{"formula": "SrSn(PO4)2", "sg": "C2/m", "xc": "r2SCAN", "remark": "has imaginary modes; without LO-TO splitting", "highest Γ-point phonon frequency [cm-1]": 1202}
{"formula": "C6H7NS", "sg": "#7", "xc": "r²SCAN+rVV10", "remark": "without LO-TO splitting", "highest Γ-point phonon frequency [cm-1]": 3174}
{"formula": "K2NaLiZn2S4", "sg": "#21", "xc": "PET-OMAD-S (machine-learned potential)", "remark": "without LO-TO splitting", "highest Γ-point phonon frequency [cm-1]": 444}
{"formula": "CrTeS", "sg": "P3m1", "xc": "r²SCAN+rVV10", "remark": "without LO-TO splitting", "highest Γ-point phonon frequency [cm-1]": 348}
{"formula": "MoPt2", "sg": "#71", "case": "-1.5% [100] uniaxial strain", "xc": "BEEF-vdW", "remark": "without LO-TO splitting", "highest Γ-point phonon frequency [cm-1]": 174}
{"formula": "monocalcium aluminate (CaAl2O4)", "sg": "#11", "case": "+1.2% [100] uniaxial strain", "xc": "PBEsol", "remark": "without LO-TO splitting", "highest Γ-point phonon frequency [cm-1]": 739}
{"formula": "Sr2LaSbO6", "sg": "#148", "xc": "r2SCAN", "remark": "without LO-TO splitting", "highest Γ-point phonon frequency [cm-1]": 712}
{"formula": "ordered CaTe0.25Se0.75", "sg": "#166", "xc": "PBEsol", "remark": "without LO-TO splitting", "highest Γ-point phonon frequency [cm-1]": 249}
{"formula": "GaAl2N2As", "sg": "Cm", "xc": "PET-MAD-S 1.6 (machine-learned potential)", "remark": "without LO-TO splitting", "highest Γ-point phonon frequency [cm-1]": 670}
{"formula": "Ni5Pb", "sg": "#65", "xc": "PBEsol", "remark": "without LO-TO splitting", "highest Γ-point phonon frequency [cm-1]": 258}
{"formula": "L12 VIr3", "case": "-1.5% [001] uniaxial strain", "xc": "SevenNet-l3i5 (machine-learned potential)", "remark": "without LO-TO splitting", "highest Γ-point phonon frequency [cm-1]": 174}
{"formula": "Ga2AlBP4", "sg": "#156", "case": "ε_biax = +3% in the (10-10) plane", "xc": "PET-MAD-S 1.6 (machine-learned potential)", "remark": "without LO-TO splitting", "highest Γ-point phonon frequency [cm-1]": 656}